{"compound": "Ce2OBr3", "space_group": "C2/m", "method": "r2SCAN+rVV10", "magnetic moment per formula unit [μB]": 1.00}
{"compound": "Zn₂TiWN₄", "space_group": "No. 194", "method": "r²SCAN", "magnetic moment per formula unit [μB]": 0.00}